Calculated properties

HfMoO4 in Cmmm, (1 0 0) facet, 6.7 Å film by r2SCAN => density of states within about 0.2 eV of the Fermi level 0.257 states/eV per atom, spin polarisation near the Fermi level 100 %, largest spin moment on one atom 1.164 μB
LiAgPb2F6 in R-3 by r2SCAN => electron mass (in the ab plane) 0.98 m_e, electron mass (along c) 0.82 m_e
TaMoNb4W6 in I4/mmm by HSE06 => density of states within about 0.4 eV of the Fermi level 0.488 states/eV per atom, shear modulus (Hill average) 84.42 GPa, Young's modulus (Hill average) 228.8 GPa, highest zone-centre vibration of the computed cell 258.9 cm⁻¹, energy of mixing from TaNb2W3 and MoNb2W3 in the P4/mmm structure 0.664 meV/atom, Poisson's ratio (Hill average) 0.355
Nb2WCr in P4/mmm by r2SCAN => permittivity at 633 nm (ε1) 0.45, permittivity at 633 nm (ε2) 23
Rb2Ag2NpTe4 in C2/m by r2SCAN+rVV10 => field gradient Vzz (Rb) -1.43 ×10²¹ V/m², field gradient's asymmetry (Rb) 0.04, quadrupole coupling size (Rb) 4.62 MHz, highest NQR line (Rb) 2.31 MHz, field gradient Vzz (Ag) -0.98 ×10²¹ V/m², field gradient's asymmetry (Ag) 0.37
Bi5Sb2O12 in C2/m by r2SCAN => absorption of a small sphere in water (400 to 700 nm) 3.3 μm²/μm³, absorption of a small sphere in water (700 to 1350 nm) 6.9 μm²/μm³
Zr2RuPd in P4/mmm by r2SCAN => electrons per atom (filled shells, Zr 4d) 2.9, band centre from the Fermi level (filled shells, Zr 4d) -2.80 eV, electrons per atom (filled shells, Ru 4d) 7.4, band centre from the Fermi level (filled shells, Ru 4d) -2.88 eV, electrons per atom (filled shells, Pd 4d) 9.2, band centre from the Fermi level (filled shells, Pd 4d) -3.90 eV
Ni8Ir2Ga in C2/m by r2SCAN => states at the Fermi level 1.02 per eV per atom